DFT results

compound  space group  functional  result
HfTi3Al2  P-3m1  DFT-r2SCAN  volume of the conventional unit cell 103.5 Å³; number of atoms in the cell 6
magnesium molybdenum nitride (MgMoN₂)  P6₃/mmc  DFT-r2SCAN  conventional cell volume 77.12 Å³; number of formula units Z 2
InGa2BN4  Pm  LAK  unit cell volume (8 atoms) 90.52 Å³
ordered LiMg₀.₅Zn₀.₅Pt₂  P4/mmm  DFT-r2SCAN  unit cell volume (8 atoms) 111.7 Å³
AgCuZnSiS4  I-4  DFT-PBEsol  cell volume 301.1 Å³; number of formula units Z 2; volume per atom 18.82 Å³
Cr₂Al₄SiB₂  Cmmm  DFT-r2SCAN  unit cell volume 222.1 Å³; number of formula units Z 2; volume per atom 12.34 Å³
Li2CaSnS4  I-42m  DFT-r2SCAN  unit-cell volume 344.6 Å³; number of atoms in the cell 16; volume per atom 21.54 Å³
Mg₅In intermetallic  R32  DFT (LDA)  unit cell volume (hexagonal axes) 383.9 Å³; number of atoms in the cell 18